{"compound": "AgCa2Li", "space_group": "Fm-3m", "method": "r²SCAN", "cell volume (Z = 4) [Å³]": 434.7, "volume per atom [Å³]": 27.17}
{"compound": "Zr2V2C3N", "space_group": "R-3m", "method": "SCAN+rVV10", "unit-cell volume (hexagonal axes) [Å³]": 258.3, "number of atoms in the cell": 24}